Q: What does derived from perturbation theory for the dielectric response (r2SCAN) give for NbS2Br2 (C2/m)?
A: The partial birefringence nγ − nβ is 0.128.